DFT results

crystal & symmetry & system & theory & remark & result \\
\hline
Hf2TaS2Se4 & P3m1 & - & PET-OMat-S (machine-learned potential) & doubtful: it includes the strain energy of another functional's geometry & formation energy from the elements -1.2 eV per atom \\
SrNiPtZn2 & Cmcm & - & PBEsol & - & compression modulus 94 GPa \\
Y6Pt3AlGa2 & C2 & - & r2SCAN & - & mean Al–neighbor distance (2 nearest neighbors) 2.650 Å; mean Ga–neighbor distance (2 nearest neighbors) 2.768 Å \\
RbLiGaF6 & Imma & - & r2SCAN & - & formation energy from the elements -2.6 eV per atom \\
CsRbNa4As2 & Pmm2 & - & r2SCAN & doubtful: it includes the strain energy of another functional's geometry & formation energy from the elements -0.5 eV per atom \\
Y2FeC2 & C2/m & (001) slab, 22.5 Å thick film & PBEsol & - & specific surface energy 2.0 J/m² \\
NaSr2CeS4 & P2/m & - & r²SCAN+rVV10 & - & ΔE_hull 30 meV per atom; cohesive energy 4.96 eV per atom; D_calc 3.76 g/cm³ \\
RbLi2YCl6 & R-3 & - & PBEsol & doubtful & directionally averaged hole effective mass (harmonic mean) 1.433 mₑ \\
Li7Sn2 & Cmmm & - & HSE06+SOC & - & undoped Seebeck coefficient at room temperature in the density-of-states scattering model 2 uV/K; undoped Seebeck coefficient at 600 K in the density-of-states scattering model -2 uV/K; undoped Seebeck coefficient at 900 K in the density-of-states scattering model -8 uV/K \\
Sc2Rh3Ge5 & C2/c & - & r2SCAN & - & D_calc 7.50 g/cm³; ΔE vs. competing phases 89 meV per atom; cohesive energy 5.06 eV per atom; Fermi-level density of states 0.46 per eV per atom \\
ZrNi2Si2 & I4/mmm & substitutional aluminum impurity at the nickel site, on 1 of 10 sublattice sites & HSE06 & - & electronic density of states near the Fermi level (within about 0.4 eV) 0.320 states/eV per atom \\
Sr2TmRuO6 & P21/c & at 300 K & r2SCAN & - & phononic part of the thermal conductivity for heat flow along the crystallographic a axis 3.2 W/m·K; b-axis lattice thermal conductivity 3.3 W/m·K; lattice thermal conductivity along the c axis 3.4 W/m·K \\